Simulation summary

- Mn3Co2 (R-3m): r2SCAN with spin–orbit coupling Co orbital moment for magnetization along the c axis 0.046 μ_B, orbital magnetic moment of cobalt with spins along [210] 0.047 μ_B